Calculated properties

In experiments on MoO3 (Pnma), the heat capacity is 75 J/(mol K) (orthorhombic, 298 K). We ran r2SCAN+rVV10 on alpha-molybdenum trioxide (MoO3) (Pnma) and found that its B_static is 41 GPa, its isobaric heat capacity at 300 K is 72.8 J/(mol K) and its specific heat capacity at 300 K is 0.506 J g⁻¹ K⁻¹.